Computed values

InGeO3 (space group C2/c) | r2SCAN meta-GGA (remark: has imaginary modes) | electronic permittivity: 4.39 | refractive index: 2.09 | birefringence: 0.060 | reflectance below the gap: 0.125 | electronic polarisability: 8.74 Å³ per formula unit | highest polar longitudinal frequency: 858 cm-1
XeF2 (xenon difluoride) (space group I4/mmm), -1.5% [001] uniaxial strain | DFT-LDA | volume: 18.3 Å³/atom
barium lanthanum antimonide (Ba3La2Sb4) (space group P21/c) | r2SCAN meta-GGA | volume: 38.4 Å³/atom
intermetallic Ta5Ni (space group C2/m) | r2SCAN meta-GGA | formation energy: -0.02 eV/atom
C (carbon) (space group Fd-3m), Cr interstitial defect | DD-RSH-CAM | zero phonon line (hole capture at charge -1): 3.89 eV | relaxation energy (hole capture at charge -1): 0.16 eV | mean phonon energy (hole capture at charge -1): 96 meV | classical barrier to nonradiative capture (hole capture at charge -1): 21.69 eV | emission peak if radiative (hole capture at charge -1): 3.73 eV | emission width at 300 K (hole capture at charge -1): 0.30 eV
hafnium selenide (Hf2Se3) (space group C2/m) | HSE12 | calculated band gap: 0.00 eV
Ba5Ir2O10 (space group C2221) | r2SCAN meta-GGA | spontaneous polarisation: 0.0 μC/cm²
intermetallic Ti2TaZn (space group P4/mmm) | r2SCAN meta-GGA | density of states within about 0.2 eV of the Fermi level: 1.261 states/eV per atom | mean Fermi velocity: 2.877 10⁵ m/s | Drude plasma energy (mean over directions): 4.584 eV | Drude plasma energy (in the basal plane): 5.281 eV | Drude plasma energy (along c): 2.698 eV | resistivity times mean free path, ρλ (mean over directions): 8.211 10⁻¹⁶ Ω m²
copper niobium sulfide (CuNbS3) (space group Pnma), Eu atom occupying a Cu lattice site, Δμ at the growth limit of lowest defect ΔHf | r²SCAN with HSE06 band edges (remark: further charges may be stable) | formation energy with Fermi level in mid gap: 0.57 eV
intermetallic La3Mg7Sn4 (space group C2/m) | r2SCAN meta-GGA | states at Fermi level with spin-orbit coupling: 0.29 per eV per atom
Mg2TiNbIr2Zn2 (space group P-4m2) | DFT (PBEsol) (remark: without LO-TO splitting) | highest zone-center phonon: 325 cm-1
intermetallic LaY2Pd2 (space group P4/mbm) | r2SCAN meta-GGA | mean Bader basin volume (La): 28.8 Å³ | mean Bader basin volume (Y): 17.9 Å³ | mean Bader basin volume (Pd): 30.2 Å³
CsK3AuCl3 (space group Pm-3m), -3% biaxial strain in the (111) plane | r2SCAN meta-GGA | lowest optical phonon at the zone centre (negative if imaginary): 19.12 cm⁻¹ | mean electronic relative permittivity: 2.620 | long-wavelength refractive index (mean over directions): 1.619 | birefringence (extraordinary less ordinary index): 0.006
intermetallic Fe2Ni8In (space group C2/m) | r²SCAN + SOC | spin magnetisation: 0.97 T
monoclinic YAM, Zr atom occupying an Y lattice site, at (0.02, 0.1, 0.31) on a 4e lattice site | DD-RSH-CAM (remark: further charges may be stable) | transition level above valence band (+1/0): 6.53 eV | transition level below conduction band (+1/0): 1.17 eV | transition level above valence band (0/-1): 6.83 eV | transition level below conduction band (0/-1): 0.88 eV
Li3Mg13 (space group Amm2) | r2SCAN meta-GGA | states at the Fermi level: 0.34 per eV per atom
intermetallic Ca3AgZn8 (space group R3m) | r2SCAN meta-GGA | absorption of a small sphere in water (400 to 700 nm): 16 μm²/μm³ | absorption of a small sphere in water (700 to 1350 nm): 3.2 μm²/μm³
Li2Cu2PuS4 (space group C2/m) | r2SCAN meta-GGA | effective density of valence states at 300 K: 1.2e+20 per cm³ | distance to the next valence band of its spin: 0.00 eV | distance to the valence top of the other spin: 0.07 eV
α-alumina (space group R-3c), C-La pair (C_Al–La_Al) | PBE0 (remark: C_Al–La_Al(-3) has rearranged away from the named sites; the host may rearrange around C_Al(-3)) | binding energy (positive if they attract) (C_Al(-3) + La_Al(0) → C_Al–La_Al(-3)): 0.92 eV
calcium niobium oxide (CaNb3O6) (space group Immm) | r2SCAN meta-GGA | largest spin moment within a sphere: 0.18 μB
tantalum indium aluminum carbide (Ta4InAlC2) (space group P-6m2) | r2SCAN meta-GGA | mean interband ε2 from 800 to 2500 nm: 23
ZnGaAlTeSe3 (space group P1) | r²SCAN+rVV10 | volume: 25.4 Å³/atom
Li2CaGeO4 (lithium calcium germanate) (space group I-42m), Li antisite on the Ca site | r²SCAN with HSE06 band edges (remark: further charges may be stable) | transition level above valence band (0/-1): 1.39 eV | transition level below conduction band (0/-1): 4.78 eV
intermetallic Y3Fe3Bi (space group P63/m) | r2SCAN meta-GGA | electrons per atom (filled shells, Y 4d): 2.1 | band centre from the Fermi level (filled shells, Y 4d): -1.73 eV | electrons per atom (filled shells, Fe 3d): 6.7 | band centre from the Fermi level (filled shells, Fe 3d): -2.53 eV | electrons per atom (filled shells, Bi 6s): 1.6 | band centre from the Fermi level (filled shells, Bi 6s): -11.12 eV
TcCl2F2 (space group Immm) | r²SCAN+rVV10 | nearest neighbours (Tc–F): 1.90 Å | nearest neighbours (Tc–Cl): 2.34 Å
sodium bismuth indium sulfide (NaBiIn4S8) (space group R3m) | r²SCAN+rVV10 shifted to the HSE06 gap | refractive index at 589 nm (across c): 2.86 | refractive index at 589 nm (along c): 2.99
h-BN (space group P63/mmc), Co on B's site | HSE06 hybrid DFT | emission width at 300 K (electron capture at charge +1): 0.53 eV
InS (space group R-3m), at 300 K | r²SCAN+rVV10 | lattice thermal conductivity (a): 14 W/(m K) | lattice thermal conductivity (b): 14 W/(m K) | lattice thermal conductivity (c): 2.1 W/(m K)
lithium bismuth selenide (Li7BiSe2) (space group Ibam) | r²SCANh | volume: 18.4 Å³/atom
NiAgGaAl (space group F-43m) | DFT (PBEsol) | resistivity at 300 K: 14.3 μΩ cm
rubidium lithium manganese iodide (RbLiMnI4) (space group I-4) | r²SCAN+U+rVV10 | electron mass (in the ab plane): 2.1 m_e | electron mass (along c): 3.8 m_e
C3H6K2N10O4 (space group P-1) | r²SCAN+rVV10 | energy above hull: 297 meV/atom | cohesive energy: 4.35 eV/atom | density: 1.99 g/cm³